compound  theory  remark  result
glassy AsSbSeS (atomic ratio As:Sb:Se:S = 11:17:61:11)  r2SCAN+rVV10  a learned potential made the glass  ε_static 21.0
amorphous Al47Si33Sr20 oxide  r2SCAN  a learned potential made the glass  static k value 7.804